{"formula": "RaPb3Se4", "sg": "Cmmm", "xc": "r²SCAN+rVV10", "electron effective mass me* along the c direction [mₑ]": 0.13, "electron mass parallel to the a-axis [mₑ]": 0.14, "effective mass of electrons along the crystallographic b axis [mₑ]": 0.69}
{"formula": "NaPb2BiCl8", "sg": "P2/m", "xc": "r²SCAN+rVV10", "effective mass of electrons at an angle of 6° to [10−1] [mₑ]": 0.78, "effective mass of electrons along the crystallographic b axis [mₑ]": 2.1, "effective mass of electrons at an angle of 8° to [101] [mₑ]": 2.6}
{"formula": "Zn2P2Se6 (zinc phosphorus triselenide)", "sg": "R-3", "xc": "r²SCAN+rVV10", "effective mass of electrons in the (001) plane [mₑ]": 0.15, "electron effective mass me* along the c direction [mₑ]": 0.73}
{"formula": "ZnNiPuO6", "sg": "C2/c", "xc": "r²SCAN+U", "effective mass of electrons at an angle of 21° to [101] [mₑ]": 7.7, "effective mass of electrons along the crystallographic b axis [mₑ]": 7.8, "effective mass of electrons at an angle of 9° to [10−1] [mₑ]": 43}
{"formula": "PbFe2V2O8F2", "sg": "C2/m", "xc": "r²SCAN+U", "electron mass parallel to the a-axis [mₑ]": 4.8, "effective mass of electrons along the crystallographic b axis [mₑ]": 8.4}
{"formula": "TlCuTiTe3", "sg": "P2_1/m", "xc": "r²SCAN+rVV10", "effective mass of electrons along the crystallographic b axis [mₑ]": 0.39, "conduction-band effective mass at 16° from the a axis [mₑ]": 1.9, "electron effective mass along a direction 16° from the reciprocal axis c* [mₑ]": 4.7}
{"formula": "Sr3Pb(CO3)4", "sg": "R32", "xc": "r2SCAN meta-GGA", "effective mass of electrons in the (001) plane [mₑ]": 4.0, "electron effective mass me* along the c direction [mₑ]": 10}
{"formula": "CaAgP", "sg": "P4/nmm", "xc": "r2SCAN meta-GGA", "effective mass of electrons in the (001) plane [mₑ]": 0.68, "electron effective mass me* along the c direction [mₑ]": 0.58}
{"formula": "Cs3OsO5", "sg": "Cmcm", "xc": "r2SCAN meta-GGA", "electron mass parallel to the a-axis [mₑ]": 3.5, "electron effective mass me* along the c direction [mₑ]": 3.6, "effective mass of electrons along the crystallographic b axis [mₑ]": 4.2}
{"formula": "La2PdRhO6", "sg": "C2/m", "xc": "r2SCAN meta-GGA", "electron effective mass along a direction 14° from the reciprocal axis c* [mₑ]": 7.2, "effective mass of electrons along the crystallographic b axis [mₑ]": 8.2, "conduction-band effective mass at 14° from the a axis [mₑ]": 25}
{"formula": "CaCo2O4", "sg": "Cmcm", "xc": "r²SCAN+U", "electron mass parallel to the a-axis [mₑ]": 7.8, "electron effective mass me* along the c direction [mₑ]": 36}
{"formula": "BaCu2V2O8", "sg": "I-42d", "xc": "r2SCAN meta-GGA", "effective mass of electrons in the (001) plane [mₑ]": 31, "electron effective mass me* along the c direction [mₑ]": 11}
{"formula": "(NO2)BF4", "sg": "P2_1/c", "xc": "r²SCAN+rVV10", "electron effective mass me* along the c direction [mₑ]": 3.0}
{"formula": "NdClF2", "sg": "Cmcm", "xc": "r2SCAN meta-GGA", "electron mass parallel to the a-axis [mₑ]": 0.67, "effective mass of electrons along the crystallographic b axis [mₑ]": 0.84, "electron effective mass me* along the c direction [mₑ]": 1.9}
{"formula": "C30H22N8O2", "sg": "P-1", "xc": "r²SCAN+rVV10", "conduction-band effective mass at 10° from the a axis [mₑ]": 4.0, "effective mass of electrons at an angle of 4° to [1−1−1] [mₑ]": 18, "me* at 26° from the (010) plane normal [mₑ]": 30}
{"formula": "CaAu2GeSe2S2", "sg": "C2", "xc": "r²SCAN+rVV10", "effective mass of electrons along the crystallographic b axis [mₑ]": 0.24, "electron effective mass me* along the c direction [mₑ]": 0.27, "conduction-band effective mass along the bc-plane normal [mₑ]": 0.60}
{"formula": "CaWON2", "sg": "P1", "xc": "r2SCAN meta-GGA", "conduction-band effective mass at 13° from the a axis [mₑ]": 0.41, "effective mass of electrons at an angle of 15° to [10−1] [mₑ]": 0.64, "me* at 15° from the (010) plane normal [mₑ]": 6.7}
{"formula": "HoCuS2", "sg": "Pnma", "xc": "r2SCAN meta-GGA", "effective mass of electrons along the crystallographic b axis [mₑ]": 0.33, "electron effective mass me* along the c direction [mₑ]": 2.7, "electron mass parallel to the a-axis [mₑ]": 3.4}
{"formula": "K4Ta2O7", "sg": "C2/m", "xc": "r2SCAN meta-GGA", "effective mass of electrons along the crystallographic b axis [mₑ]": 0.55, "effective mass of electrons at an angle of 22° to [101] [mₑ]": 0.58, "effective mass of electrons in the [10−1] direction [mₑ]": 0.65}
{"formula": "Ag5BiSe4", "sg": "Immm", "xc": "r2SCAN meta-GGA", "electron mass parallel to the a-axis [mₑ]": 0.13, "effective mass of electrons along the crystallographic b axis [mₑ]": 0.25, "electron effective mass me* along the c direction [mₑ]": 38}
{"formula": "Ca5SnBr12", "sg": "C2/m", "xc": "r²SCAN+rVV10", "electron mass parallel to the a-axis [mₑ]": 1.2, "effective mass of electrons along the crystallographic b axis [mₑ]": 1.2, "effective mass of electrons along the ab-plane normal [mₑ]": 10}
{"formula": "Cs3KRu2O8", "sg": "P-3m1", "xc": "r2SCAN meta-GGA", "effective mass of electrons in the (001) plane [mₑ]": 14}
{"formula": "Sr2ZnBiAs", "sg": "Cmc2_1", "xc": "r²SCAN+rVV10", "electron effective mass me* along the c direction [mₑ]": 0.40, "electron mass parallel to the a-axis [mₑ]": 0.51, "effective mass of electrons along the crystallographic b axis [mₑ]": 2.5}
{"formula": "C8H14ClGaN6S2", "sg": "P-1", "xc": "r²SCAN+rVV10", "conduction-band effective mass at 6° from the a axis [mₑ]": 1.8, "electron effective mass along a direction 14° from the reciprocal axis c* [mₑ]": 7.8, "effective mass of electrons at an angle of 28° to [1−10] [mₑ]": 25}
{"formula": "CuScSe2", "sg": "P2_1/c", "xc": "r2SCAN meta-GGA", "effective mass of electrons along the crystallographic b axis [mₑ]": 0.62, "electron effective mass along a direction 19° from the reciprocal axis c* [mₑ]": 1.2, "conduction-band effective mass at 19° from the a axis [mₑ]": 2.1}
{"formula": "YScV2O8", "sg": "I-4m2", "xc": "r2SCAN meta-GGA", "effective mass of electrons in the (001) plane [mₑ]": 1.4, "electron effective mass me* along the c direction [mₑ]": 0.97}
{"formula": "apatite-type strontium chlorophosphate", "xc": "r2SCAN meta-GGA", "effective mass of electrons in the (001) plane [mₑ]": 0.53, "electron effective mass me* along the c direction [mₑ]": 0.44}
{"formula": "ordered Zr0.75Ti0.25O2", "sg": "I-42m", "xc": "r2SCAN meta-GGA", "effective mass of electrons in the (001) plane [mₑ]": 2.1}
{"formula": "Ca3Se2S", "sg": "Immm", "xc": "r²SCAN+rVV10", "effective mass of electrons along the crystallographic b axis [mₑ]": 0.39, "electron mass parallel to the a-axis [mₑ]": 0.41, "electron effective mass me* along the c direction [mₑ]": 0.42}
{"formula": "Rb3Sc3USe8", "sg": "R-3m", "xc": "r²SCAN+rVV10", "effective mass of electrons in the (001) plane [mₑ]": 1.8}
{"formula": "Na4Ni5(PO4)2(P2O7)2", "sg": "P2_1/c", "xc": "r²SCAN+U", "effective mass of electrons along the crystallographic b axis [mₑ]": 6.8}
{"formula": "Li3IBr2", "sg": "Cc", "xc": "r²SCAN+rVV10", "conduction-band effective mass at 10° from the a axis [mₑ]": 0.39, "effective mass of electrons in the plane perpendicular to that direction [mₑ]": 0.40}